Computed values

r²SCAN+rVV10 predicts that LaIrI (P-3m1) has an energy above hull of 0.0 meV/atom, a cohesive energy of 5.68 eV/atom, a states at Fermi level of 0.23 per eV per atom, an unenhanced Sommerfeld coefficient of 1.65 mJ/(mol K²), a density of 7.98 g/cm³ and a formation energy with spin-orbit coupling of -1.244 eV/atom.
r²SCAN+U predicts that SrAg2CrF8 (P2/m) has an energy above hull of 48 meV/atom, a states at Fermi level of 0.09 per eV per atom, an unenhanced Sommerfeld coefficient of 2.5 mJ/(mol K²) and a density of 4.99 g/cm³.
DFT (r2SCAN) gives Ba3Sr2CaO6 (C2/m) a vibrational entropy (50 K) of 36 J/(mol K), a vibrational entropy (100 K) of 120 J/(mol K), a vibrational entropy (200 K) of 268 J/(mol K), a vibrational entropy (298 K) of 372 J/(mol K), a vibrational entropy (600 K) of 571 J/(mol K) and a vibrational entropy (1000 K) of 722 J/(mol K).
r²SCAN+rVV10 predicts that Ba3LaS4 (P2/c) has a vibrational entropy (50 K) of 37.6 J/(mol K), a vibrational entropy (100 K) of 111.2 J/(mol K), a vibrational entropy (200 K) of 224.0 J/(mol K), a vibrational entropy (298 K) of 298.4 J/(mol K), a vibrational entropy (600 K) of 434.4 J/(mol K) and a vibrational entropy (1000 K) of 536.0 J/(mol K).
DFT (r2SCAN) predicts that LaNiBC (P4/nmm) has an energy above hull of 61 meV/atom, a cohesive energy of 5.99 eV/atom, a states at Fermi level of 0.24 per eV per atom, an unenhanced Sommerfeld coefficient of 2.24 mJ/(mol K²) and a density of 6.60 g/cm³.
DFT (r2SCAN) gives SrCaPtAu (Amm2) an energy above hull of 20 meV/atom, a cohesive energy of 4.12 eV/atom, a states at Fermi level of 0.37 per eV per atom, an unenhanced Sommerfeld coefficient of 3.48 mJ/(mol K²), a density of 8.34 g/cm³ and a formation energy with spin-orbit coupling of -0.846 eV/atom.
PET-OMAD-S (machine-learned potential) gives SnSi7 (Amm2) a lowest optical phonon at the zone centre (negative if imaginary) of 47.79 cm⁻¹, a mean linear thermal expansion coefficient at 300 K of 2.408 10⁻⁶/K, a mean Grüneisen parameter at 300 K of 0.356, a heat capacity at constant pressure at 300 K of 166.56 J/(mol K) and an entropy at 298.15 K of 187.84 J/(mol K).
DFT (r2SCAN) gives ScZn2Ga (P4/mmm) an energy above hull of 73 meV/atom, a cohesive energy of 2.85 eV/atom, a states at Fermi level of 0.52 per eV per atom, an unenhanced Sommerfeld coefficient of 4.92 mJ/(mol K²) and a density of 6.20 g/cm³.
PBEsol+DMFT predicts that Ti2Ag (I4/mmm) has an electronic heat capacity coefficient γ of 5.115 mJ/(mol K²).
DFT (r2SCAN) gives skutterudite UPt4Ge12 an energy above hull of 24 meV/atom, a cohesive energy of 4.72 eV/atom, a states at Fermi level of 0.51 per eV per atom, an unenhanced Sommerfeld coefficient of 20.4 mJ/(mol K²), a density of 9.78 g/cm³ and a formation energy with spin-orbit coupling of -0.318 eV/atom. Experimentally, it has a Sommerfeld coefficient of 156.1 mJ/(mol K²) (filled skutterudite).
r²SCAN+rVV10 predicts that Ba2LuInSe5 (Cmc21) has a vibrational entropy (50 K) of 61.2 J/(mol K), a vibrational entropy (100 K) of 159.3 J/(mol K), a vibrational entropy (200 K) of 294.3 J/(mol K), a vibrational entropy (298 K) of 379.8 J/(mol K), a vibrational entropy (600 K) of 534.6 J/(mol K) and a vibrational entropy (1000 K) of 648.9 J/(mol K).
PBEsol+DMFT predicts that Mo2GaC (P-6m2) has an electronic heat capacity coefficient γ of 6.164 mJ/(mol K²).
DFT (r2SCAN) gives Fe7Co (R-3m) an energy above hull of 7 meV/atom, a cohesive energy of 4.73 eV/atom, a states at Fermi level of 0.60 per eV per atom, an unenhanced Sommerfeld coefficient of 11.28 mJ/(mol K²) and a density of 8.06 g/cm³.
DFT (r2SCAN) predicts that CaLaAuGe (F-43m) has an energy above hull of 54 meV/atom, a cohesive energy of 4.19 eV/atom, a states at Fermi level of 0.11 per eV per atom, an unenhanced Sommerfeld coefficient of 1.00 mJ/(mol K²), a density of 7.33 g/cm³ and a formation energy with spin-orbit coupling of -0.856 eV/atom.
r²SCAN+rVV10 predicts that Ba4IrAuBr2 (P2/m) has an energy above hull of 28 meV/atom, a cohesive energy of 4.12 eV/atom, a states at Fermi level of 0.66 per eV per atom, an unenhanced Sommerfeld coefficient of 12.40 mJ/(mol K²), a density of 6.37 g/cm³ and a formation energy with spin-orbit coupling of -1.189 eV/atom.
DFT (r2SCAN) predicts that CaSn2O5 (P-1) has a vibrational entropy (50 K) of 10.4 J/(mol K), a vibrational entropy (100 K) of 38.4 J/(mol K), a vibrational entropy (200 K) of 102.4 J/(mol K), a vibrational entropy (298 K) of 157.6 J/(mol K), a vibrational entropy (600 K) of 277.6 J/(mol K) and a vibrational entropy (1000 K) of 374.4 J/(mol K).